VNiRh2 [P4/mmm, #123]; r²SCAN; n(V 3d) per atom summed over filled states 3.8; V 3d-band center vs. EF (occupied states) -2.70 eV; n(Ni 3d) per atom summed over filled states 8.7; Ni 3d-band center vs. EF (occupied states) -2.23 eV; n(Rh 4d) per atom summed over filled states 8.3; Rh 4d-band center vs. EF (occupied states) -3.31 eV
ordered Ga0.5Al0.5Sb [I-42d, #122], Sb_Ga, defect formation energy minimized over growth conditions; r²SCAN+rVV10 with HSE06 band edges; E_form at the VBM (q = -4) 7.84 eV
cubic ZrOS; r²SCAN; mean longitudinal optical phonon energy 60 meV
Ir2ZnSn2 [Immm, #71]; r²SCAN; theoretical Eg^SOC 0.00 eV
NbMoNi6 [Pmm2, #25]; r²SCAN; electron–phonon mass-enhancement parameter λ 0.26; relative contribution of the three lowest phonon branches to λ 19 %; critical temperature for superconductivity 0.00 K; Tc (anisotropic) 0.00 K; electronic heat capacity coefficient renormalised by electron-phonon coupling 15 mJ/(K² mol of formula units); density of states at the Fermi level for both spins 0.65 per eV per atom
Ag2GaBO4 [I-4, #82]; r²SCAN+rVV10; net magnetic moment μ 0.0 μ_B/atom
TiTaAl6 [C2/m, #12]; vdW-DF-cx; theoretical Eg 0.0 eV
Ni2GaS4 [Fd-3m]; PBEsol (remark: without LO-TO splitting); highest phonon wavenumber at q = 0 (without LO–TO splitting) 370 1/cm
K4Ba2GeP4 [Cc, #9]; r²SCAN+rVV10; average partial charge on potassium by Bader partitioning 0.74 e; average partial charge on barium by Bader partitioning 1.31 e; average partial charge on germanium by Bader partitioning 0.55 e; average partial charge on phosphorus by Bader partitioning -1.53 e
Mo2Sb3 [R-3c]; PBEsol+DMFT; maximum dynamically screened moment of a d shell in the paramagnetic state 0.278 μB; largest instantaneous d-shell magnetic moment 1.801 μB; ratio of the quasiparticle effective mass to the band mass 1.209
BSe [R-3m, #166]; rVV10; volume per atom 17 Å³ per atom
Sr2RhTaO6 [I4/m, #87], V_O, site multiplicity 8, Wyckoff letter h, frac. coords 0.22 0.29 0; r²SCAN with HSE06 band edges (remark: further charges may be stable); luminescence band width at 300 K for capture of an electron by the defect with charge +1 0.53 eV
MgSeO3 [Pnma]; r²SCAN; O rms displacement from equilibrium along a, ⟨u_a²⟩^(1/2), at 298 K 0.085 angstrom; RMS atomic displacement (O, b axis, 298 K) 0.079 angstrom; O c-axis RMS displacement at 298 K 0.078 angstrom
Hf4Pd [I4/mmm]; r²SCAN; Drude plasma frequency 3.59 eV; rms band velocity at the Fermi level 3.35 ×10⁵ m/s; ρ·λ 13.7 ×10⁻¹⁶ Ω m²; min. plasma freq. 3.27 eV; ħω_p (max) 3.74 eV; ρλ product along the best axis 12.8 ×10⁻¹⁶ Ω m²
Ba3Sr3Bi2N2 [P6_3/mmc, #194]; r²SCAN+rVV10 shifted to the HSE06 gap; RI at 589 nm (polarization ⊥ c) 3.62; refractive index at 589 nm for light polarized along c 3.50
Na5NpO6 [C2/m, #12], electrons; r²SCAN + SOC (remark: The undoped crystal's own electrons and holes change the coefficient by 10 μV/K or more up to 10¹⁹ per cm³ at 600 K and up to 10²⁰ at 900 K, and the second set's often at heavier doping and lower temperature too. Those values, of which some even have their sign reversed, hang on the gap, and on giving electrons and holes the same relaxation time. r2SCAN usually makes a gap too narrow. HSE06 gives these bands a gap of 2.94 eV; The electrons are so heavy that they may hop rather than move in bands, which the calculation assumes); Seebeck coefficient (1e+19 cm⁻³ doping, 600 K) -607 μV/K; Seebeck coefficient (1e+20 cm⁻³ doping, 600 K) -421 μV/K; Seebeck coefficient (1e+21 cm⁻³ doping, 600 K) -216 μV/K